First-principles data

Q: What does r2SCAN meta-GGA give for Cu2Al2TeS3 (C2)?
A: The volume of the conventional unit cell is 325.1 Å³ and the number of formula units Z is 2.

Task: estimate the PET-OMAD-S (machine-learned potential) result for Hf3ZrTa2N6 (C2).
Answer: cell volume (24 atoms) 266.6 Å³ and volume per atom 11.11 Å³

Task: estimate the PET-OMAD-S (machine-learned potential) result for AuYS2 (P3m1).
Answer: unit-cell volume 93.44 Å³, number of atoms in the cell 4 and volume per atom 23.36 Å³

Task: estimate the HSE06 hybrid DFT result for CaFeOSe (P2_1).
Answer: unit-cell volume (Z = 2) 154.2 Å³